amorphous Si32.1Ca7.5O37.4N22.9
functional: r2SCAN+rVV10
remark: a learned potential made the glass; the cells have voids
vibrational entropy S_vib at room temperature: 1.64 k_B per atom
vibrational zero-point energy: 100 meV/atom

orthorhombic TaSr3As3O (space group Pnma)
functional: r2SCAN+rVV10
phonon entropy at 50 K: 37.6 J/(mol K)
phonon entropy at 100 K: 108.8 J/(mol K)
phonon entropy at 200 K: 215.2 J/(mol K)
phonon entropy at 298 K: 286.4 J/(mol K)
phonon entropy at 600 K: 419.2 J/(mol K)
phonon entropy at 1000 K: 520.0 J/(mol K)

hexagonal CoReGe (space group P-62m)
functional: PBEsol+DMFT
Sommerfeld parameter γ: 8.802 mJ/(mol K²)

cubic Cu9S8 (space group Fm-3m)
functional: DFT (r2SCAN)
energy above the convex hull: 61 meV/atom
cohesive energy: 3.68 eV per atom
density of states at the Fermi energy: 0.97 per eV per atom
bare electronic specific heat coefficient γ: 38.9 mJ/(mol K²)
mass per unit volume: 4.89 g/cm3
experiment: Cu9S8 (yarrowite, P-3m1): density = 4.89 g/cm³ (calculated from X-ray cell)

orthorhombic RhAgSr2O5 (space group Cmcm)
functional: DFT (r2SCAN)
energy above the convex hull: 72 meV/atom
cohesive energy: 4.61 eV per atom
density of states at the Fermi energy: 0.32 per eV per atom
bare electronic specific heat coefficient γ: 6.84 mJ/(mol K²)
mass per unit volume: 6.55 g/cm3

amorphous SiC:H (31 at.% Si, 35 at.% C and 34 at.% H, density 1.958 g/cm³)
functional: r2SCAN+rVV10
remark: a learned potential made the glass
vibrational entropy S_vib at room temperature: 1.050 k_B per atom
vibrational zero-point energy: 159 meV/atom

(111) cubic Co6Hf2B surface (space group Fm-3m), t_film = 17.2 Å
functional: PBEsol+DMFT
Sommerfeld parameter γ: 43.443 mJ/(mol K²)

hexagonal AlInO3 (space group P63/mmc)
functional: PET-OMAD-S (machine-learned potential)
entropy at 298.15 K: 80.95 J/(mol K)

hexagonal AlNb4SiN2 (space group P-6m2)
functional: PBEsol+DMFT
Sommerfeld parameter γ: 6.632 mJ/(mol K²)

cubic AlIn7As8 (space group F-43m)
functional: r2SCAN+rVV10
equilibrium volume at room temperature: 27.52 A^3/atom
mass density at room temperature: 5.39 g/cm3
static bulk modulus B0: 62 GPa
bulk modulus (0 K): 61 GPa
bulk modulus (300 K): 61 GPa
Cp at room temperature: 378 J/(mol K)

cubic Al12Mg16Y (space group I-43m)
functional: DFT (r2SCAN)
energy above the convex hull: 5 meV/atom
cohesive energy: 2.65 eV per atom
density of states at the Fermi energy: 0.39 per eV per atom
bare electronic specific heat coefficient γ: 26.7 mJ/(mol K²)
mass per unit volume: 2.32 g/cm3

ThCr2Si2-type Ni2LaAs2, +1.5% biaxial (001) strain at constant perpendicular cell length
functional: PBEsol+DMFT
Sommerfeld parameter γ: 6.365 mJ/(mol K²)

Ta3CoRu2 (space group Cmmm)
functional: DFT (r2SCAN)
energy above the convex hull: 59 meV/atom
cohesive energy: 7.16 eV per atom
density of states at the Fermi energy: 0.73 per eV per atom
bare electronic specific heat coefficient γ: 10.26 mJ/(mol K²)
mass per unit volume: 14.54 g/cm3
spin-orbit-corrected formation energy per atom: -0.307 eV per atom

rhombohedral Ga2NAs (space group R3m)
functional: DFT (r2SCAN)
lowest ω_opt(Γ) (< 0 if imaginary): 83.78 cm^-1
direction-averaged CLTE at room temperature: 8.106 ppm/K
basal-plane linear expansion coefficient α⊥ at room temperature: 9.847 ppm/K
CTE ∥ c at room temperature: 4.625 ppm/K
Grüneisen parameter at room temperature: 1.142
heat capacity at constant pressure (300 K): 87.28 J/(mol K)

orthorhombic CuIrMg3 (space group Cmcm)
functional: DFT (r2SCAN)
energy above the convex hull: 66 meV/atom
cohesive energy: 3.46 eV per atom
density of states at the Fermi energy: 0.34 per eV per atom
bare electronic specific heat coefficient γ: 4.05 mJ/(mol K²)
mass per unit volume: 6.73 g/cm3
spin-orbit-corrected formation energy per atom: -0.211 eV per atom

Ca2Zn3Ga4Si (space group P-4m2)
functional: DFT (r2SCAN)
energy above the convex hull: 53 meV/atom
cohesive energy: 2.82 eV per atom
density of states at the Fermi energy: 0.20 per eV per atom
bare electronic specific heat coefficient γ: 4.8 mJ/(mol K²)
mass per unit volume: 5.20 g/cm3